Simulation summary

Crystal  Symmetry  Functional  Remark  Result
TaAlSr2O6  #123  hybrid DFT (HSE06)  -  cell volume 120.3 Å³; number of formula units Z 1
Pb4CGe3  #156  DFT (r2SCAN)  -  conventional cell volume 221.0 Å³; number of atoms in the cell 8
InIrBa3  #14  DFT (r2SCAN)  -  unit cell volume 787.8 Å³; number of formula units Z 4
Au2BaF4  #123  r2SCAN+rVV10  -  cell volume (Z = 1) 131.2 Å³
Ge2ZrTiO6  #25  SevenNet-0 (machine-learned potential)  -  volume of the conventional unit cell 136.0 Å³; number of formula units Z 1; volume per atom 13.60 Å³
AgI  #67  PBEsol+D3(BJ)-ATM  doubtful: it relaxed to a cell whose proportions differ from the given one's by over 8%  unit cell volume (Z = 4) 239.9 Å³; volume per atom 29.99 Å³
AlTiOs2  #123  DFT (r2SCAN)  -  unit cell volume 56.12 Å³; number of formula units Z 1
AuLaBaS3  #63  r2SCAN+rVV10  -  unit cell volume (24 atoms) 613.7 Å³
TiMgLiSbO6  #146  DFT (r2SCAN)  -  conventional cell volume (hexagonal axes, Z = 3) 308.4 Å³
B2 ZrRu  -  DFT (PBEsol)  -  unit cell volume (2 atoms) 33.75 Å³
FrSrAs  P4/nmm  r2SCAN+rVV10  -  unit cell volume 247.6 Å³; number of atoms in the cell 6
rock-salt AgCl  Fm-3m  DFT (PBEsol)  -  unit-cell volume 161.8 Å³; number of atoms in the cell 8
NaNbO3  R3c  DFT (PBEsol)  -  cell volume (hexagonal axes, Z = 6) 357.6 Å³; volume per atom 11.92 Å³
FePO4  Cc  r2SCAN+U  -  cell volume 802.1 Å³; number of atoms in the cell 48; volume per atom 16.71 Å³
3R-CaSi2  #166  DFT (PBEsol)  -  unit cell volume (hexagonal axes, Z = 3) 196.9 Å³
KNaTi2O5  Cm  DFT (r2SCAN)  -  unit cell volume (Z = 2) 266.4 Å³
Mg2CdSnO4  Pmm2  rev-vdW-DF2  -  unit-cell volume 133.3 Å³; number of formula units Z 1; volume per atom 16.66 Å³
Pt3PdGe2Si2  #6  DFT (PBE)  -  cell volume V (Z = 1) 128.6 Å³
Bi4Ba3Li4  #71  r2SCAN+rVV10  -  volume of the unit cell (22 atoms) 662.4 Å³
Pb2SnO6  #12  DFT (PBEsol)  -  unit-cell volume (Z = 2) 254.0 Å³
AlTiPt2  #225  DFT (PBE)  -  cell volume (16 atoms) 248.0 Å³; volume per atom 15.50 Å³
Bi3Tl3Te5Se  #8  DFT (PBEsol)  -  volume of the unit cell 801.5 Å³; number of formula units Z 2
Bi6GeTe3Se2  #12  HISS  -  conventional cell volume (Z = 2) 715.0 Å³
AuGaSTe  Pm  DFT (PBE)  -  conventional cell volume 226.4 Å³; number of formula units Z 2
Bi2OS2  #129  rev-vdW-DF2  -  cell volume (10 atoms) 220.2 Å³
MoNbGe4  #12  DFT (PBEsol)  -  unit cell volume (12 atoms) 184.6 Å³
Co3NbC4  #221  DFT (PBEsol)  -  volume of the unit cell 70.21 Å³; number of formula units Z 1; volume per atom 8.776 Å³
Ag3CuPd6Sb2  #8  PET-OMAD-S (machine-learned potential)  -  volume of the conventional unit cell (Z = 2) 378.9 Å³
Y3Ni2Zn3  P-62m  DFT (PBEsol)  -  unit cell volume (Z = 1) 150.3 Å³
Mo2WSi6  #69  DFT (PBEsol)  -  unit-cell volume (36 atoms) 478.8 Å³
BaMgIn3  I-4m2  M06-SX  -  conventional cell volume 291.7 Å³; number of atoms in the cell 10
B4N3P  #8  DFT (PBE)  -  cell volume V (Z = 2) 118.4 Å³